{"formula": "BaV3O8", "sg": "P21/m", "xc": "r2SCAN+U", "rms displacement at 298 K (Ba, a) [Å]": 0.117, "rms displacement at 298 K (Ba, b) [Å]": 0.121, "rms displacement at 298 K (Ba, c) [Å]": 0.116, "rms displacement at 298 K (V, a) [Å]": 0.073, "rms displacement at 298 K (V, b) [Å]": 0.074, "rms displacement at 298 K (V, c) [Å]": 0.087}
{"formula": "Pu2Pd2In", "sg": "P4/mbm", "xc": "r²SCAN", "rms displacement at 298 K (Pu, c) [Å]": 0.089, "rms displacement at 298 K (Pu, perpendicular to c) [Å]": 0.098, "rms displacement at 298 K (Pd, c) [Å]": 0.110, "rms displacement at 298 K (Pd, perpendicular to c) [Å]": 0.106, "rms displacement at 298 K (In, c) [Å]": 0.125, "rms displacement at 298 K (In, perpendicular to c) [Å]": 0.096}
{"formula": "orthorhombic perovskite lanthanum scandate", "xc": "r²SCAN", "rms displacement at 298 K (La, a) [Å]": 0.073, "rms displacement at 298 K (La, b) [Å]": 0.073, "rms displacement at 298 K (La, c) [Å]": 0.072, "rms displacement at 298 K (Sc, a) [Å]": 0.062, "rms displacement at 298 K (Sc, b) [Å]": 0.061, "rms displacement at 298 K (Sc, c) [Å]": 0.062}
{"formula": "ErNiSi3", "sg": "Cmmm", "xc": "r²SCAN", "rms displacement at 298 K (Si, a) [Å]": 0.081, "rms displacement at 298 K (Si, b) [Å]": 0.062, "rms displacement at 298 K (Si, c) [Å]": 0.087}
{"formula": "NiVF6", "sg": "P-1", "xc": "r2SCAN+U", "rms displacement at 298 K (F, a) [Å]": 0.109, "rms displacement at 298 K (F, b) [Å]": 0.110, "rms displacement at 298 K (F, c) [Å]": 0.110}
{"formula": "Li3RhH4", "sg": "Cmcm", "xc": "r²SCAN", "rms displacement at 298 K (H, a) [Å]": 0.206, "rms displacement at 298 K (H, b) [Å]": 0.155, "rms displacement at 298 K (H, c) [Å]": 0.159}
{"formula": "δ-AuSn", "sg": "P63/mmc", "xc": "r²SCAN", "rms displacement at 298 K (Au, c) [Å]": 0.089, "rms displacement at 298 K (Au, perpendicular to c) [Å]": 0.136, "rms displacement at 298 K (Sn, c) [Å]": 0.122, "rms displacement at 298 K (Sn, perpendicular to c) [Å]": 0.111}
{"formula": "BaMoF6", "sg": "P-1", "xc": "r2SCAN+U", "rms displacement at 298 K (Ba, a) [Å]": 0.097, "rms displacement at 298 K (Ba, b) [Å]": 0.104, "rms displacement at 298 K (Ba, c) [Å]": 0.104, "rms displacement at 298 K (Mo, a) [Å]": 0.087, "rms displacement at 298 K (Mo, b) [Å]": 0.090, "rms displacement at 298 K (Mo, c) [Å]": 0.091}